First-principles data

| crystal | symmetry | functional | result |
|---|---|---|---|
| rock-salt ZrN | Fm-3m | r²SCAN | volume of the unit cell (8 atoms) 96.45 Å³; volume per atom 12.06 Å³ |
| monoclinic CdIn₂SnAs₃P | Cc | PBEsol | volume of the unit cell (32 atoms) 877.1 Å³ |